Computed values

- BaBe₂SnCl₈ [R3̄]: r²SCAN+rVV10 mean Bader basin volume (Ba) 27.4 Å³, mean Bader basin volume (Be) 1.8 Å³, mean Bader basin volume (Sn) 22.1 Å³, mean Bader basin volume (Cl) 29.0 Å³
- FeIr4Rh3 [C2/m], (010) surface, 6.7 Å film: DFT-PBEsol surface energy 3.05 J/m2